{"formula": "orthorhombic SrPtAu₂In", "sg": "Imm2", "xc": "DFT-r2SCAN", "worst-axis resistivity scaling figure of merit ρ0 × λ [×10⁻¹⁶ Ω m²]": 17.7}
{"formula": "rhombohedral calcium uranate", "case": "n-type carriers", "xc": "HSE06 + spin-orbit coupling", "remark": "The electrons are so heavy that they may hop rather than move in bands, which the calculation assumes", "maximum PF/τ at 300 K [×10¹⁰ W/(m K² s)]": 21, "maximum PF/τ at 600 K [×10¹⁰ W/(m K² s)]": 23, "maximum PF/τ at 900 K [×10¹⁰ W/(m K² s)]": 21}
{"formula": "trigonal Ba₃Zr₂PbO₉", "sg": "P3̄m1", "case": "-1.5% (0001) biaxial strain", "xc": "DFT-r2SCAN", "lowest q = 0 optical phonon frequency ν_opt (minus sign if imaginary) [1/cm]": 76.03, "orientationally averaged electronic relative permittivity εr,∞": 4.603, "long-wavelength index of refraction (isotropic average)": 2.146, "optical anisotropy Δn (ne − no)": 0.017}
{"formula": "CoNi7", "sg": "Fm-3m", "xc": "TASK", "magnetic moment per atom [Bohr magnetons per atom]": 0.9}
{"formula": "monoclinic Sn₃GeS₄", "sg": "Pm", "xc": "DFT-r2SCAN", "remark": "signs depend on the cell's orientation", "SHG coefficient d12 [pm/V]": 63.3, "SHG coefficient d11 [pm/V]": 25.6, "SHG coefficient d32 [pm/V]": 15.3, "SHG coefficient d13 [pm/V]": 9.17, "SHG coefficient d33 [pm/V]": -6.19, "SHG coefficient d31 [pm/V]": 5.28}
{"formula": "rhombohedral Li₄Sc₃SbS₈", "sg": "R3̄m", "xc": "DFT-HSE06", "calculated band-gap energy (incl. SOC) [eV]": 1.79}
{"formula": "YIr2PdB", "sg": "P4/mmm", "xc": "DFT-r2SCAN", "bulk elastic modulus [GPa]": 206}
{"formula": "cubic barium stannate", "case": "O monovacancy", "xc": "r2SCAN with HSE06 band edges", "remark": "further charges may be stable", "zero-phonon line for hole capture in charge state +1 [eV]": 2.32, "E_rel (h⁺ capture at q = +1) [eV]": 0.78, "average phonon energy for hole capture in charge state +1 [meV]": 50, "Huang–Rhys factor (lower bound) for hole capture in the +1 charge state": 15.4, "classical barrier for nonradiative hole capture in charge state +1 [eV]": 0.76, "peak photon energy emitted if hole capture by the +1 charge state is radiative [eV]": 1.54}